Calculated properties

| Compound | Symmetry | Theory | Volume of the conventional unit cell [Å³] | Number of atoms in the cell |
|---|---|---|---|---|
| tetragonal Ge2 La1 Pd1 Si1 | I4mm | PET-OMat-S (machine-learned potential) | 197.9 | 10 |